crystal; space group; functional; conventional cell volume [Å³]; number of formula units Z
monoclinic RbLiPuS₃; P2₁/m; r²SCAN+rVV10; 314.8; 2